{"compound": "antiferroelectric lead zirconium oxide", "system": "n-type conduction", "method": "HSE06 + SOC", "maximum PF/τ at 300 K with a Seebeck coefficient of at least 100 μV/K in magnitude [×10¹⁰ W/(m K² s)]": 2.8, "maximum PF/τ at 600 K with a Seebeck coefficient of at least 100 μV/K in magnitude [×10¹⁰ W/(m K² s)]": 13}
{"compound": "BiInF₆", "space_group": "R3̄, No. 148", "system": "mobile holes (h⁺)", "method": "r2SCAN + SOC", "highest power factor normalised by the relaxation time at 300 K [×10¹⁰ W/(m K² s)]": 22, "highest power factor normalised by the relaxation time at 600 K [×10¹⁰ W/(m K² s)]": 37, "highest power factor normalised by the relaxation time at 900 K [×10¹⁰ W/(m K² s)]": 42}
{"compound": "MgB₂C₂", "space_group": "Cmce, No. 64", "system": "mobile holes (h⁺)", "method": "r2SCAN + SOC", "remark": "The undoped crystal's own electrons and holes change the coefficient by 10 μV/K or more up to 10¹⁸ per cm³ at 900 K, and the second set's often at heavier doping and lower temperature too. Those values hang on the gap, and on giving electrons and holes the same relaxation time. r2SCAN usually makes a gap too narrow. HSE06 gives these bands a gap of 1.85 eV", "highest power factor normalised by the relaxation time at 300 K [×10¹⁰ W/(m K² s)]": 22, "highest power factor normalised by the relaxation time at 600 K [×10¹⁰ W/(m K² s)]": 69, "highest power factor normalised by the relaxation time at 900 K [×10¹⁰ W/(m K² s)]": 110}
{"compound": "ReNCl₄ (rhenium nitride tetrachloride)", "space_group": "I4, No. 79", "system": "n-type conduction", "method": "HSE06 + SOC", "highest power factor normalised by the relaxation time at 600 K [×10¹⁰ W/(m K² s)]": 12, "highest power factor normalised by the relaxation time at 900 K [×10¹⁰ W/(m K² s)]": 14}
{"compound": "AgHg₂InSe₄", "space_group": "Cm, No. 8", "system": "n-type conduction", "method": "r2SCAN + SOC", "remark": "The undoped crystal's own electrons and holes change the coefficient by 10 μV/K or more up to 10¹⁸ per cm³ at 300 K, up to 10¹⁹ at 600 K and up to 10¹⁹ at 900 K, and the second set's often at heavier doping and lower temperature too. Those values hang on the gap, and on giving electrons and holes the same relaxation time. r2SCAN usually makes a gap too narrow. HSE06 gives these bands a gap of 0.23 eV", "highest power factor normalised by the relaxation time at 300 K [×10¹⁰ W/(m K² s)]": 0.96, "highest power factor normalised by the relaxation time at 600 K [×10¹⁰ W/(m K² s)]": 2.5, "highest power factor normalised by the relaxation time at 900 K [×10¹⁰ W/(m K² s)]": 4.8}
{"compound": "Ba₃NF₃", "space_group": "P2₁/m, No. 11", "system": "mobile holes (h⁺)", "method": "r2SCAN + SOC", "remark": "The undoped crystal's own electrons and holes change the coefficient by 10 μV/K or more up to 10¹⁸ per cm³ at 900 K, and the second set's often at heavier doping and lower temperature too. Those values hang on the gap, and on giving electrons and holes the same relaxation time. r2SCAN usually makes a gap too narrow. HSE06 gives these bands a gap of 2.27 eV", "highest power factor normalised by the relaxation time at 300 K [×10¹⁰ W/(m K² s)]": 10, "highest power factor normalised by the relaxation time at 600 K [×10¹⁰ W/(m K² s)]": 17, "highest power factor normalised by the relaxation time at 900 K [×10¹⁰ W/(m K² s)]": 19}
{"compound": "Sr₂PO₃N", "space_group": "Pnma, No. 62", "system": "mobile holes (h⁺)", "method": "HSE06 + SOC", "highest power factor normalised by the relaxation time at 300 K [×10¹⁰ W/(m K² s)]": 16, "highest power factor normalised by the relaxation time at 600 K [×10¹⁰ W/(m K² s)]": 25, "highest power factor normalised by the relaxation time at 900 K [×10¹⁰ W/(m K² s)]": 31}
{"compound": "YRhTe", "space_group": "F4̄3m, No. 216", "system": "n-type conduction", "method": "HSE06 + SOC", "highest power factor normalised by the relaxation time at 300 K [×10¹⁰ W/(m K² s)]": 17, "highest power factor normalised by the relaxation time at 600 K [×10¹⁰ W/(m K² s)]": 44, "highest power factor normalised by the relaxation time at 900 K [×10¹⁰ W/(m K² s)]": 78}
{"compound": "CsLi₂(NH₂)₃", "space_group": "Cmcm, No. 63", "system": "n-type conduction", "method": "r2SCAN + SOC", "highest power factor normalised by the relaxation time at 300 K [×10¹⁰ W/(m K² s)]": 2.9, "highest power factor normalised by the relaxation time at 600 K [×10¹⁰ W/(m K² s)]": 7.9, "highest power factor normalised by the relaxation time at 900 K [×10¹⁰ W/(m K² s)]": 14}
{"compound": "HgSO₄ (mercury(II) sulfate)", "space_group": "Pmn2₁, No. 31", "system": "n-type conduction", "method": "r2SCAN + SOC", "highest power factor normalised by the relaxation time at 300 K [×10¹⁰ W/(m K² s)]": 2.6, "highest power factor normalised by the relaxation time at 600 K [×10¹⁰ W/(m K² s)]": 7.2, "highest power factor normalised by the relaxation time at 900 K [×10¹⁰ W/(m K² s)]": 13}
{"compound": "ordered Ba₀.₅Ca₀.₅As", "space_group": "P6̄m2, No. 187", "system": "mobile holes (h⁺)", "method": "HSE06 + SOC", "maximum PF/τ at 300 K with a Seebeck coefficient of at least 100 μV/K in magnitude [×10¹⁰ W/(m K² s)]": 3.2, "maximum PF/τ at 600 K with a Seebeck coefficient of at least 100 μV/K in magnitude [×10¹⁰ W/(m K² s)]": 13}
{"compound": "AgCuGa₂Se₄", "space_group": "I4̄, No. 82", "system": "mobile holes (h⁺)", "method": "HSE06 + SOC", "maximum PF/τ at 300 K with a Seebeck coefficient of at least 100 μV/K in magnitude [×10¹⁰ W/(m K² s)]": 7.4}
{"compound": "BaMoON2", "space_group": "C2221", "system": "electrons", "method": "HSE06 + SOC", "highest power factor normalised by the relaxation time at 300 K [×10¹⁰ W/(m K² s)]": 5.2, "highest power factor normalised by the relaxation time at 600 K [×10¹⁰ W/(m K² s)]": 13, "highest power factor normalised by the relaxation time at 900 K [×10¹⁰ W/(m K² s)]": 22}
{"compound": "BaP₈", "space_group": "P1̄, No. 2", "system": "mobile holes (h⁺)", "method": "r2SCAN + SOC", "remark": "The undoped crystal's own electrons and holes change the coefficient by 10 μV/K or more up to 10¹⁸ per cm³ at 900 K, and the second set's often at heavier doping and lower temperature too. Those values hang on the gap, and on giving electrons and holes the same relaxation time. r2SCAN usually makes a gap too narrow. HSE06 gives these bands a gap of 1.44 eV", "highest power factor normalised by the relaxation time at 300 K [×10¹⁰ W/(m K² s)]": 9.7, "highest power factor normalised by the relaxation time at 600 K [×10¹⁰ W/(m K² s)]": 18, "highest power factor normalised by the relaxation time at 900 K [×10¹⁰ W/(m K² s)]": 21}
{"compound": "antarcticite (CaCl₂·6H₂O)", "system": "n-type conduction", "method": "r2SCAN + SOC", "highest power factor normalised by the relaxation time at 300 K [×10¹⁰ W/(m K² s)]": 2.8, "highest power factor normalised by the relaxation time at 600 K [×10¹⁰ W/(m K² s)]": 7.8, "highest power factor normalised by the relaxation time at 900 K [×10¹⁰ W/(m K² s)]": 14}
{"compound": "Ag₄ZrSe₄", "space_group": "I4̄2m, No. 121", "system": "n-type conduction", "method": "r2SCAN + SOC", "highest power factor normalised by the relaxation time at 300 K [×10¹⁰ W/(m K² s)]": 2.4, "highest power factor normalised by the relaxation time at 600 K [×10¹⁰ W/(m K² s)]": 6.5, "highest power factor normalised by the relaxation time at 900 K [×10¹⁰ W/(m K² s)]": 12}
{"compound": "CaAl2C2", "space_group": "P-3m1", "system": "electrons", "method": "HSE06 + SOC", "highest power factor normalised by the relaxation time at 300 K [×10¹⁰ W/(m K² s)]": 15, "highest power factor normalised by the relaxation time at 600 K [×10¹⁰ W/(m K² s)]": 39, "highest power factor normalised by the relaxation time at 900 K [×10¹⁰ W/(m K² s)]": 67}
{"compound": "epsilon-vanadium oxyphosphate", "space_group": "Cc, No. 9", "system": "n-type conduction", "method": "r2SCAN + SOC", "highest power factor normalised by the relaxation time at 300 K [×10¹⁰ W/(m K² s)]": 15, "highest power factor normalised by the relaxation time at 600 K [×10¹⁰ W/(m K² s)]": 27, "highest power factor normalised by the relaxation time at 900 K [×10¹⁰ W/(m K² s)]": 30}
{"compound": "BaAg₂SiSe₂S₂", "space_group": "C2, No. 5", "system": "mobile holes (h⁺)", "method": "HSE06 + SOC", "highest power factor normalised by the relaxation time at 300 K [×10¹⁰ W/(m K² s)]": 2.7, "highest power factor normalised by the relaxation time at 600 K [×10¹⁰ W/(m K² s)]": 7.4, "highest power factor normalised by the relaxation time at 900 K [×10¹⁰ W/(m K² s)]": 13}
{"compound": "Ag₄SnP₁₀", "space_group": "R3m, No. 160", "system": "mobile holes (h⁺)", "method": "HSE06 + SOC", "highest power factor normalised by the relaxation time at 300 K [×10¹⁰ W/(m K² s)]": 2.5, "highest power factor normalised by the relaxation time at 600 K [×10¹⁰ W/(m K² s)]": 6.8, "highest power factor normalised by the relaxation time at 900 K [×10¹⁰ W/(m K² s)]": 15}
{"compound": "Al₂SiSe", "space_group": "I4̄2d, No. 122", "system": "n-type conduction", "method": "HSE06 + SOC", "highest power factor normalised by the relaxation time at 300 K [×10¹⁰ W/(m K² s)]": 6.6, "highest power factor normalised by the relaxation time at 600 K [×10¹⁰ W/(m K² s)]": 21, "highest power factor normalised by the relaxation time at 900 K [×10¹⁰ W/(m K² s)]": 39}
{"compound": "Ca₂MgSb₂", "space_group": "Cmc2₁, No. 36", "system": "mobile holes (h⁺)", "method": "HSE06 + SOC", "maximum PF/τ at 300 K with a Seebeck coefficient of at least 100 μV/K in magnitude [×10¹⁰ W/(m K² s)]": 2.5, "maximum PF/τ at 600 K with a Seebeck coefficient of at least 100 μV/K in magnitude [×10¹⁰ W/(m K² s)]": 8.2}
{"compound": "Hf2ZrN4", "space_group": "Cmcm", "system": "electrons", "method": "HSE06 + SOC", "highest power factor normalised by the relaxation time at 300 K [×10¹⁰ W/(m K² s)]": 5.3, "highest power factor normalised by the relaxation time at 600 K [×10¹⁰ W/(m K² s)]": 13, "highest power factor normalised by the relaxation time at 900 K [×10¹⁰ W/(m K² s)]": 21}
{"compound": "LiCa2C3H", "space_group": "P4/mbm", "system": "holes", "method": "r2SCAN + SOC", "highest power factor normalised by the relaxation time at 300 K [×10¹⁰ W/(m K² s)]": 4.0, "highest power factor normalised by the relaxation time at 600 K [×10¹⁰ W/(m K² s)]": 18, "highest power factor normalised by the relaxation time at 900 K [×10¹⁰ W/(m K² s)]": 36}
{"compound": "rhombohedral caesium germanium bromide", "system": "mobile holes (h⁺)", "method": "HSE06 + SOC", "highest power factor normalised by the relaxation time at 300 K [×10¹⁰ W/(m K² s)]": 1.5, "highest power factor normalised by the relaxation time at 600 K [×10¹⁰ W/(m K² s)]": 4.0, "highest power factor normalised by the relaxation time at 900 K [×10¹⁰ W/(m K² s)]": 7.5}
{"compound": "ScIr₃B₄", "space_group": "P6₃/m, No. 176", "system": "n-type conduction", "method": "HSE06 + SOC", "highest power factor normalised by the relaxation time at 300 K [×10¹⁰ W/(m K² s)]": 3.2, "highest power factor normalised by the relaxation time at 600 K [×10¹⁰ W/(m K² s)]": 3.9, "highest power factor normalised by the relaxation time at 900 K [×10¹⁰ W/(m K² s)]": 2.2}
{"compound": "BaAlGeF", "space_group": "P4/nmm, No. 129", "system": "mobile holes (h⁺)", "method": "HSE06 + SOC", "highest power factor normalised by the relaxation time at 300 K [×10¹⁰ W/(m K² s)]": 13, "highest power factor normalised by the relaxation time at 600 K [×10¹⁰ W/(m K² s)]": 17, "highest power factor normalised by the relaxation time at 900 K [×10¹⁰ W/(m K² s)]": 21}
{"compound": "CaBi₂PdO₆", "space_group": "R3, No. 146", "system": "mobile holes (h⁺)", "method": "r2SCAN + SOC", "remark": "The undoped crystal's own electrons and holes change the coefficient by 10 μV/K or more up to 10¹⁸ per cm³ at 900 K, and the second set's often at heavier doping and lower temperature too. Those values hang on the gap, and on giving electrons and holes the same relaxation time. r2SCAN usually makes a gap too narrow. HSE06 gives these bands a gap of 2.23 eV", "maximum PF/τ at 300 K with a Seebeck coefficient of at least 100 μV/K in magnitude [×10¹⁰ W/(m K² s)]": 6.9}
{"compound": "ordered Ba₁.₅Sr₀.₅YSbO₆", "space_group": "R3, No. 146", "system": "n-type conduction", "method": "HSE06 + SOC", "maximum PF/τ at 300 K with a Seebeck coefficient of at least 100 μV/K in magnitude [×10¹⁰ W/(m K² s)]": 2.6, "maximum PF/τ at 600 K with a Seebeck coefficient of at least 100 μV/K in magnitude [×10¹⁰ W/(m K² s)]": 17}
{"compound": "ZrSnO₄", "space_group": "I4₁/a, No. 88", "system": "mobile holes (h⁺)", "method": "HSE06 + SOC", "highest power factor normalised by the relaxation time at 300 K [×10¹⁰ W/(m K² s)]": 20, "highest power factor normalised by the relaxation time at 600 K [×10¹⁰ W/(m K² s)]": 40, "highest power factor normalised by the relaxation time at 900 K [×10¹⁰ W/(m K² s)]": 47}
{"compound": "Hg₃BeTe₄", "space_group": "I4̄2m, No. 121", "system": "n-type conduction", "method": "HSE06 + SOC", "maximum PF/τ at 600 K with a Seebeck coefficient of at least 100 μV/K in magnitude [×10¹⁰ W/(m K² s)]": 2.5, "maximum PF/τ at 900 K with a Seebeck coefficient of at least 100 μV/K in magnitude [×10¹⁰ W/(m K² s)]": 5.7}
{"compound": "SnTe2S6", "space_group": "C2/m", "system": "electrons", "method": "r2SCAN + SOC", "remark": "The undoped crystal's own electrons and holes change the coefficient by 10 μV/K or more up to 10¹⁹ per cm³ at 900 K, and the second set's often at heavier doping and lower temperature too. Those values hang on the gap, and on giving electrons and holes the same relaxation time. r2SCAN usually makes a gap too narrow. HSE06 gives these bands a gap of 1.13 eV", "maximum PF/τ at 300 K with a Seebeck coefficient of at least 100 μV/K in magnitude [×10¹⁰ W/(m K² s)]": 5.8}